First-principles data

Q: What does MACE-MPA-0 (machine-learned potential) give for Pb3HfTi2O9 (Pm)?
A: The unit-cell volume (Z = 1) is 215.7 Å³.

Task: estimate the DFT-PBE result for ilmenite TiFeO3 (R-3).
Answer: unit-cell volume (hexagonal axes) 315.3 Å³ and number of formula units Z 6

Task: estimate the r2SCAN50+SOC result for SnPbMg2SeTe3 (Pm).
Answer: unit-cell volume 263.2 Å³ and number of formula units Z 1

Q: What does r2SCAN+rVV10 give for Sn5P12S5 (Pm)?
A: The unit-cell volume (44 atoms) is 998.8 Å³.

Task: estimate the DFT-r2SCAN result for ReCoNi2 (Pmmn).
Answer: unit-cell volume (8 atoms) 91.04 Å³

Task: estimate the DFT-PBEsol result for Cd2SnSe3S (Cm).
Answer: unit-cell volume (Z = 2) 392.3 Å³

Q: What does MACE-MPA-0 (machine-learned potential) give for Cu2AuIn (P4/mmm)?
A: The unit-cell volume is 63.48 Å³ and the number of formula units Z is 1.

Q: What does PET-MAD-S 1.6+D3(BJ) (machine-learned potential) give for RbAgH2Br4 (I222)?
A: The unit-cell volume is 431.5 Å³, the number of atoms in the cell is 16 and the volume per atom is 26.97 Å³.

Q: What does DFT-PBEsol give for Ti2W2PtC3 (P63/mmc)?
A: The unit-cell volume is 182.7 Å³ and the number of formula units Z is 2.

Task: estimate the r2SCAN+U result for Be2MnF6 (I-42m).
Answer: unit-cell volume (36 atoms) 771.1 Å³

Q: What does PET-OMAD-S (machine-learned potential) give for Pt2Au (P-3m1)?
A: The unit-cell volume (Z = 1) is 46.83 Å³ and the volume per atom is 15.61 Å³.

Q: What does DFT-r2SCAN give for Cr2FeGaN (P4/mmm)?
A: The unit-cell volume (5 atoms) is 59.26 Å³.